Simulation summary

[SCAN0] monoclinic BiLi₂SbSe₄ (P2/m, #10): unit cell volume = 185.9 Å³, number of formula units Z = 1
[vdW-DF3-opt1] 1T-titanium disulfide: unit cell volume = 55.07 Å³, number of atoms in the cell = 3
[HISS] orthorhombic ZnIr₃ (Pmmm, #47): unit cell volume = 55.01 Å³, number of atoms in the cell = 4
[DFT (PBEsol)] NaLiZnGeSe4 (Pc): unit cell volume = 403.3 Å³, number of atoms in the cell = 16
[DFT (PBEsol)] triclinic In₃Hg₂Li₃Se₆S₂ (P1, #1): unit cell volume (16 atoms) = 409.9 Å³
[PET-OMat-S (machine-learned potential)] orthorhombic Nb₃CN₂ (Immm, #71): unit cell volume (Z = 2) = 135.2 Å³, volume per atom = 11.27 Å³
[SevenNet-0 (machine-learned potential)] monoclinic NiCo₂TiSi₄ (Pm, #6): unit cell volume (Z = 1) = 103.0 Å³
[EAM (force field)] alpha-titanium (P6₃/mmc, #194): unit cell volume (2 atoms) = 35.73 Å³
[r2SCAN+rVV10] hexagonal Sn₃Zr₅B (P6₃/mcm, #193): unit cell volume = 365.6 Å³, number of atoms in the cell = 18
[HSE06 hybrid DFT] trigonal VCa₂O₃ (P3̄m1, #164): unit cell volume = 73.56 Å³, number of atoms in the cell = 6, volume per atom = 12.26 Å³
[SG4] Al5As2Bi3 (R3m): unit cell volume (hexagonal axes, Z = 3) = 837.4 Å³
[r2SCAN meta-GGA] LiAg2In2 (R-3m): unit cell volume (hexagonal axes) = 291.6 Å³, number of formula units Z = 3
[r2SCAN meta-GGA] rhombohedral TiP₂S₆ (R3, #146): unit cell volume (hexagonal axes, 27 atoms) = 632.6 Å³
[r2SCAN+U+rVV10] tetragonal V₂PdO₆ (P4₂/mnm, #136): unit cell volume (18 atoms) = 180.4 Å³
[DFT (PBE)] rhombohedral ScBS₃ (R3̄c, #167): unit cell volume (hexagonal axes) = 583.9 Å³, number of formula units Z = 6, volume per atom = 19.46 Å³
[r2SCAN+rVV10] L12 TiIr3 (Pm-3m): unit cell volume (4 atoms) = 56.63 Å³